Crystal, Space group, Case, Method, Remark, Result
C13H12N2O3, P-1, -, r²SCAN with spin–orbit coupling, -, electronic band gap at the r2SCAN+SOC level 3.17 eV
Sr2ZnTeO6, C2/m, -, r2SCAN, -, ε∞ (isotropic average) 3.925; zero-frequency electronic refractive index (directional average) 1.981
ordered Si0.5Ge0.5S2, I41/a, -, rVV10, -, frequency of the lowest Γ-point optical mode (negative values denote imaginary frequencies) 42.35 cm-1
4H-AlN, -, point defect N_i, r²SCAN with HSE06 band edges, further charges may be stable, number of singly occupied orbitals in the +3 charge state 0.00; number of singly occupied orbitals in the +2 charge state 1; number of singly occupied orbitals in the +1 charge state 2; number of singly occupied orbitals in the 0 charge state 1; number of singly occupied orbitals in the -1 charge state 0.00
Al3TiN4, Pm-3m, -, r2SCAN, -, C_abs/V of a small sphere in water (400–700 nm) 2.9 μm²/μm³; C_abs/V of a small sphere in water (700–1350 nm) 41 μm²/μm³
Rb2NaCdF6, Fm-3m, -, r2SCAN, -, Rb 4p PDOS per atom integrated over occupied states 6.0; normalized first moment of the occupied Rb 4p projected density of states about EF -7.54 eV; Cd 4d PDOS per atom integrated over occupied states 9.7; normalized first moment of the occupied Cd 4d projected density of states about EF -5.80 eV; F 2p PDOS per atom integrated over occupied states 5.7; normalized first moment of the occupied F 2p projected density of states about EF -1.66 eV
CaV2O6, C2/m, "point defect Cl_O, site 4i at 0.09 0 0.73", r²SCAN with HSE06 band edges, -, "zero-phonon transition energy for hole capture by the q = 0 defect 2.59 eV; reorganisation energy λ for hole capture by a centre of charge 0 0.73 eV; ⟨ħω⟩ (h⁺ capture, initial q = 0) 84 meV; lower bound on the Huang–Rhys factor S for hole capture in charge state 0 8.7; classical energy barrier for hole capture by multiphonon emission at charge 0 1.19 eV; emission maximum assuming radiative hole capture by a center of charge 0 1.86 eV"
Ba2Mg3F10, C2/m, -, r2SCAN, -, heat of formation -4.0 eV per atom
cubic NiAl(110)/tetragonal BaO2(001), -, -, r²SCAN+rVV10 with HSE06 band edges, this method failed a lab check: a barrier's change between two metals on one substrate, barrier height ΦBn 2.91 eV; barrier height ΦBp 0.95 eV
Hf3Co, Cmcm, -, r2SCAN, -, "normalized volume derivative of the magnetic moment, (V/M)(dM/dV) 2.03; B 118 GPa"
Sr3GaAl3, C2/m, -, r2SCAN, -, shortest Ga–Al bond length 2.64 Å; Al–Al nearest-neighbor distance 2.77 Å; shortest Sr–Ga bond length 3.30 Å; shortest Sr–Al bond length 3.37 Å
ordered Fe2CoSn0.5Si0.5, P-4m2, -, r2SCAN, -, Im ε_inter at ħω = 3 eV 12; Im ε_inter at ħω = 5 eV 6.7
AlTiW2O8, P-1, -, r²SCAN+U, -, Al 3p PDOS per atom integrated over occupied states 0.6; VBM-referenced center of mass of the occupied Al 3p partial DOS -6.00 eV; Ti 3d PDOS per atom integrated over occupied states 1.9; VBM-referenced center of mass of the occupied Ti 3d partial DOS -4.95 eV; W 5d PDOS per atom integrated over occupied states 3.4; VBM-referenced center of mass of the occupied W 5d partial DOS -4.45 eV
CuAlSeS, I212121, -, Boltzmann equation in r²SCAN, -, "wave-like tunneling fraction of the lattice thermal conductivity at 300 K calculated with r2SCAN 2.38 %; highest-to-lowest directional ratio of lattice thermal conductivity κl at 300 K obtained by solving the BTE with r2SCAN force constants 1.05; worst-direction phonon thermal conductivity kph at 300 K (Boltzmann transport, r2SCAN) 4.97 W/m-K; mean relative phonon linewidth at 300 K (r2SCAN) 2.7 %; average κL at 300 K (BTE, r2SCAN) 5.12 W/m-K"
Sr2RhC2, P-3m1, -, r2SCAN, -, "perceptual lightness L* 71; a* value -14; CIELAB yellow-blue coordinate b* 8; CIE 1976 a,b chroma 16"
ZrNbO4, I41md, -, r2SCAN, -, B0 223 GPa
RbSO2F(001) slab, P21/m, 2 O termination above Rb, r2SCAN, -, occupied surface-state level above the bulk VBM 0.12 eV; mean tensile surface stress (τ11 + τ22)/2 0.3 N/m
GdY3V4O16, C222, -, r2SCAN, -, electron effective mass along [100] 1.0 m0; electron m* (∥ b) 1.4 m0; electron effective mass me* along the c direction 1.4 m0
CaYAlO4, I4mm, -, r2SCAN, -, elastic stiffness constant C11 320 GPa; elastic stiffness constant C12 82.5 GPa; elastic stiffness constant C13 123 GPa; elastic stiffness constant C33 329 GPa; elastic stiffness constant C44 125 GPa; elastic stiffness constant C66 122 GPa
TlMnScTe3, Cmcm, -, r²SCAN+rVV10, -, shortest Mn–Te bond length 2.66 Å; shortest Sc–Te bond length 2.96 Å; shortest Tl–Te bond length 3.49 Å
BN/ZrNI van der Waals heterostructure, -, -, r²SCAN+rVV10, -, binding energy Eb 15.8 meV/Å²; van der Waals gap 3.62 Å; interface dipole potential step -0.108 eV
La2SnZrO7, Fd-3m, random substitutional alloy, r2SCAN, -, heat of formation -3.3 eV per atom
InTeBr, P21/c, -, r²SCAN with spin–orbit coupling, -, "thermoelectric power of the undoped crystal along its lowest-resistivity direction at 900 K -485 uV/K; intrinsic Seebeck coefficient along the second most conductive axis at 900 K -545 uV/K; Seebeck coeff. (intrinsic, 3rd most conductive direction, 900 K) 584 uV/K"
SrCdGeCl6, P42nm, -, r²SCAN+rVV10, -, energy above the hull (EAH) 78 meV atom⁻¹; cohesive energy 3.39 eV per atom; ρ_calc 3.22 g/cm3